First-principles data

1. monoclinic Cd₂SnSe₃S in Cm: PET-MAD-S 1.6 (machine-learned potential) lowest zone-centre optic mode frequency (negative when imaginary) 55.55 1/cm
2. tetragonal Au₂MgSiTe₄ in I-4: PBEsol lowest zone-centre optic mode frequency (negative when imaginary) 16.82 1/cm
3. cubic Sr₂Au in Fm-3m: SevenNet-0 (machine-learned potential) lowest zone-centre optic mode frequency (negative when imaginary) 63.73 1/cm
4. monoclinic Ga₃GeCN₃ in Pm: PBEsol lowest zone-centre optic mode frequency (negative when imaginary) 137.3 1/cm, mean electronic dielectric constant ε∞ 6.404, directionally averaged long-wavelength refractive index 2.531
5. orthorhombic Ca₃ZnO₄ in Cmmm, -2.4% axial strain in the [001] direction: r2SCAN+D3(BJ)-ATM lowest zone-centre optic mode frequency (negative when imaginary) -65.86 1/cm, mean electronic dielectric constant ε∞ 3.857, directionally averaged long-wavelength refractive index 1.964
6. tetragonal Ba₄PbTe₅ in I4/mmm: r2SCAN lowest zone-centre optic mode frequency (negative when imaginary) -64.25 1/cm
7. trigonal Li₃YAs₂ in P-3m1: PET-OMat-S (machine-learned potential) lowest zone-centre optic mode frequency (negative when imaginary) 123.3 1/cm
8. monoclinic Ba₃Pd₃Zn₃AlSi₂ in Cm: r2SCAN lowest zone-centre optic mode frequency (negative when imaginary) 42.39 1/cm